Computed values

At the HSE06 level, a Pb-on-Si substitution (Pb(Si)) in amorphous N57.14Si42.86 (remark: this method missed its lab check in oxides; a learned potential made the glass; only 2 of 6 sites gave a value) shows a σ of the vertical level E − EV over sites, q = +1 → 0 of 0.54 eV.

According to HSE06, a Sb-on-Si substitution (Sb(Si)) in amorphous Si36.36N18.18O45.45 (at.%) (remark: this method missed its lab check in oxides; a learned potential made the glass; HSE06 spreads holes too much in silica) has a σ of the vertical level E − EV over sites, q = +1 → 0 of 0.52 eV, a σ of the vertical level E − EV over sites, q = 0 → +1 of 0.48 eV and a σ of the vertical level E − EV over sites, q = 0 → -1 of 0.38 eV.

According to HSE06, a Ta-on-W substitution (Ta(W)) in amorphous W25O75 (at.%) (remark: this method missed its lab check; a learned potential made the glass) has a σ of the vertical level E − EV over sites, q = 0 → -1 of 0.26 eV.

According to HSE06, Ag in an interstitial position (Ag(i)) in amorphous Al25Si12.5O62.5 (at.%) (remark: this method missed its lab check; a learned potential made the glass; HSE06 spreads holes too much in silica) has a σ of the vertical level E − EV over sites, q = 0 → +1 of 0.30 eV, a σ of the vertical level E − EV over sites, q = 0 → -1 of 0.15 eV and a σ of the vertical level E − EV over sites, q = -1 → 0 of 0.36 eV.

At the HSE06 level, the point defect Ag<sub>i</sub> in melt-quenched amorphous In–Ga–Zn–O (14.3 at.% In, 14.3 at.% Ga, 14.3 at.% Zn and 57.1 at.% O) (remark: this method missed its lab check; a learned potential made the glass) shows a σ of the vertical level E − EV over sites, q = +2 → +1 of 0.43 eV.

At the HSE06 level, a Pt-on-Si substitution (Pt(Si)) in amorphous La18.18Si18.18O63.64 (at.%) (remark: this method missed its lab check; a learned potential made the glass) shows a σ of the vertical level E − EV over sites, q = -3 → -4 of 0.63 eV and a σ of the vertical level E − EV over sites, q = -4 → -3 of 0.40 eV.

At the HSE06 level, As on Al's site in amorphous LaAlO3 (remark: this method missed its lab check; a learned potential made the glass) shows a σ of the vertical level E − EV over sites, q = +1 → +2 of 0.20 eV, a σ of the vertical level E − EV over sites, q = +1 → 0 of 0.21 eV and a σ of the vertical level E − EV over sites, q = -1 → 0 of 0.66 eV.

At the HSE06 level, interstitial Ca in amorphous HfAl2O5 (remark: this method missed its lab check; a learned potential made the glass; only 2 of 6 sites gave a value) shows a σ of the vertical level E − EV over sites, q = 0 → +1 of 0.60 eV.

According to HSE06, a Ce-on-Si substitution (Ce(Si)) in amorphous Si33.33O66.67 (at.%) (remark: this method missed its lab check; a learned potential made the glass; HSE06 spreads holes too much in silica; often inside a band) has a σ of the vertical level E − EV over sites, q = 0 → +1 of 0.09 eV.

According to HSE06, a Ge-on-Ga substitution (Ge(Ga)) in amorphous Ga40O60 (at.%) (remark: this method missed its lab check; a learned potential made the glass) has a σ of the vertical level E − EV over sites, q = 0 → +1 of 0.42 eV and a σ of the vertical level E − EV over sites, q = -1 → 0 of 0.42 eV.

At the HSE06 level, Au in an interstitial position (Au(i)) in amorphous La40O60 (at.%) (remark: this method missed its lab check; a learned potential made the glass; often inside a band) shows a σ of the vertical level E − EV over sites, q = +2 → +3 of 0.70 eV.

At the HSE06 level, an Y-on-Zr substitution (Y(Zr)) in amorphous Zr18.18Al18.18O63.64 (at.%) (remark: this method missed its lab check; a learned potential made the glass; only 3 of 6 sites gave a value) shows a σ of the vertical level E − EV over sites, q = 0 → -1 of 0.25 eV.

According to HSE06, a Cu-on-Sn substitution (Cu(Sn)) in amorphous Sn33.33O66.67 (at.%) (remark: this method missed its lab check; a learned potential made the glass; often inside a band) has a σ of the vertical level E − EV over sites, q = -1 → -2 of 0.40 eV.

At the HSE06 level, a vanadium-on-Hf substitution in amorphous Hf33.33O66.67 (at.%) (remark: this method missed its lab check; a learned potential made the glass) shows a σ of the vertical level E − EV over sites, q = +1 → 0 of 0.34 eV, a σ of the vertical level E − EV over sites, q = 0 → +1 of 0.28 eV, a σ of the vertical level E − EV over sites, q = 0 → -1 of 0.36 eV, a σ of the vertical level E − EV over sites, q = -1 → 0 of 0.34 eV and a σ of the vertical level E − EV over sites, q = -2 → -1 of 0.40 eV.

At the HSE06 level, a Se-on-In substitution (Se(In)) in amorphous In40O60 (at.%) (remark: this method missed its lab check; a learned potential made the glass) shows a σ of the vertical level E − EV over sites, q = +2 → +1 of 0.14 eV and a σ of the vertical level E − EV over sites, q = 0 → +1 of 0.43 eV.

At the HSE06 level, electrons trapped by the film itself in amorphous TiO2 (remark: this method missed its lab check; a learned potential made the glass) shows a σ of the vertical level E − EV over sites, q = -1 → 0 of 0.18 eV and a σ of the vertical level E − EV over sites, q = -2 → -1 of 0.30 eV.